DFT results

When MgZr₂Ir₅B₂ (space group P4/mbm) is calculated with r2SCAN, the electronic density of states N(E_F) with SO coupling is 0.25 per eV per atom and the atomisation energy per atom including spin-orbit effects is 6.52 eV atom⁻¹.